Calculated properties

Calculations on Ti3CrIn2C2 (P3m1) with r2SCAN+SOC yield a spin magnetisation of 0.19 T.

With r2SCAN+SOC, we obtain for electrons in Ag2As3 (silver arsenide) (C2/m, monoclinic) (remark: The undoped crystal's own electrons and holes change the coefficient by 10 μV/K or more up to 10¹⁹ per cm³ at 600 K and up to 10¹⁹ at 900 K, and the second set's often at heavier doping and lower temperature too. Those values hang on the gap, and on giving electrons and holes the same relaxation time. r2SCAN usually makes a gap too narrow. HSE06 gives these bands a gap of 0.75 eV) a Seebeck coefficient at 600 K (doping 1e+18 per cm³) of -266 μV/K, a Seebeck coefficient at 600 K (doping 1e+19 per cm³) of -337 μV/K, a Seebeck coefficient at 600 K (doping 1e+20 per cm³) of -171 μV/K and a Seebeck coefficient at 600 K (doping 1e+21 per cm³) of -48 μV/K.

With r²SCAN, we obtain for the (110) surface of Ti2PdCu2 (P4/nmm) a work function of 4.52 eV.

With r2SCAN+rVV10, we obtain for Rb3Pa3HfSe8 (rubidium protactinium hafnium selenide) (R-3m, rhombohedral) a mean Bader charge (Rb) of 0.79 e, a mean Bader charge (Pa) of 1.88 e, a mean Bader charge (Hf) of 2.00 e and a mean Bader charge (Se) of -1.25 e.

Experimentally, TiO2 (phase not stated) has a surface electron affinity of 4.1 eV (from conduction band minimum versus vacuum). With HSE06, we obtain for the (010) surface of brookite TiO2 (Pbca) (4.6 Å film) a surface electron affinity of 4.24 eV.

Calculations on Al8 N5 P3 (P3m1, trigonal) (on the lattice of Ga8N5P3) with LAK yield a calculated band gap of 0.00 eV.

With HSE06, we obtain for As1 Ca4 Cl5 (C2/m, monoclinic) a calculated least direct gap of 2.58 eV and a calculated band gap with spin-orbit coupling of 2.55 eV.

With r²SCAN, we obtain for Pu2Ti2O5S2 (I4/mmm) a quadrupole coupling size (S) of 0.775 MHz and a highest NQR line (S) of 0.388 MHz.

With PBEsol, we obtain for Hf2TiVN (P4/mmm) a density of states within about 0.2 eV of the Fermi level of 0.873 states/eV per atom, a shear modulus (Hill average) of 99.82 GPa, a Young's modulus (Hill average) of 252.1 GPa, an elastic constant C11 of 317.4 GPa, an elastic constant C12 of 95.71 GPa and an elastic constant C13 of 117.1 GPa.

With r²SCAN, we obtain for HfNb2V3N6 (hafnium niobium vanadium nitride) (P312, trigonal) (remark: doubtful) a volume of 10.2 Å³ per atom.

Calculations on Co1 Cr1 O6 Te1 (P-31c, trigonal) with r2SCAN+U yield a quadrupole coupling size (O) of 5.48 MHz and a highest NQR line (O) of 1.48 MHz.

With r²SCAN, we obtain for Ba1 F1 Se1 (C2/m, monoclinic) a least plasma energy over polarisations of 0.00 eV, a ratio of the second-greatest to the greatest of the three principal plasma energies of 0.96, a share of sunlight that a flat surface absorbs of 67 %, a transmittance of daylight through a film 10 nm thick of 97 %, a plasmonic quality −ε1/ε2 at 633 nm of 0.00 and a reflectance at 633 nm of 5 %.

With r²SCAN, we obtain for Ni8IrS8 (Fm-3m) a field gradient Vzz (Ni) of -3.70 ×10²¹ V/m², a field gradient's asymmetry (Ni) of 0.00, a quadrupole coupling size (Ni) of 14.5 MHz, a highest NQR line (Ni) of 7.25 MHz and a field gradient Vzz (Ir) of 0.00 ×10²¹ V/m².

With r²SCAN, we obtain for Ag3 O4 P1 (Pmn21, orthorhombic) a largest shear thickness coupling k2 of 21.4 %, a largest clamped film e31f of 0.97 C/m² and a largest harvesting figure of 9.8 GPa.

With DD-r2SCANH, we obtain for B1 Li1 Se2 (I-42d, tetragonal) (-1.5% uniaxial strain along [001], other dimensions held) a calculated smallest direct gap of 3.198 eV and a median energy of the optical transitions of 7.358 eV.

Calculations on intermetallic Hf2Au2Al (Cmmm, orthorhombic) with r²SCAN yield an electrons per atom (filled shells, Hf 5d) of 3.1, a band centre from the Fermi level (filled shells, Hf 5d) of -2.30 eV, an electrons per atom (filled shells, Au 5d) of 9.5, a band centre from the Fermi level (filled shells, Au 5d) of -5.47 eV, an electrons per atom (filled shells, Al 3p) of 2.5 and a band centre from the Fermi level (filled shells, Al 3p) of -3.14 eV.

With r²SCAN, we obtain for the (01-11) surface of K2IrF6 (potassium iridium fluoride) (P-3m1, trigonal) (top layer 2 F, then F) an outer atoms move out from slab middle (F) of -0.01 Å.

Calculations on intermetallic Nb2VZn (P4/mmm, tetragonal) with r²SCAN yield a unscreened plasma energy of free electrons of 4.73 eV, a least unscreened plasma energy over polarisations of 4.27 eV, a lowest plasmon of 18.32 eV, a plasmonic quality −ε1/ε2 at 633 nm of 0.00, a sunlight absorbed by an opaque piece of 39 % and a daylight through a 10 nm film of 18 %.

With r²SCAN, we obtain for Y2AuO4 (I4/mmm) a daylight through a 10 nm film of 97 %, a width of hyperbolic range of 1.74 eV and a mean interband ε2 from 800 to 2500 nm of 0.00.

With r²SCAN, we obtain for the point defect V(B)^{0} in calcite-type AlBO3 (B-rich) a formation energy of 10.69 eV.

With r²SCAN, we obtain for Ba4HfIr2O12 (R-3m) a calculated band gap of 0.82 eV.

With r2SCAN with HSE06 band edges, we obtain for V on Sc's site in ScVO2(SeO3)2 (P21/c) (in the growth that favours it most) a formation energy with Fermi level in mid gap of 1.05 eV.

With r2SCAN+rVV10 with HSE06 band edges, we obtain for Sb vacancy in Sb2S3 (C2/m) (site 4i at 0.13 0 0.49) a transition level above valence band (+1/-3) of 0.73 eV and a transition level below conduction band (+1/-3) of 0.88 eV.

With r²SCAN, we obtain for intermetallic Ti6MoRu (I4/mmm, tetragonal) a states at the Fermi level per eV per atom of its element (Ti 3d) of 0.76, a states at the Fermi level per eV per atom of its element (Mo 4d) of 0.50 and a states at the Fermi level per eV per atom of its element (Ru 4d) of 0.23.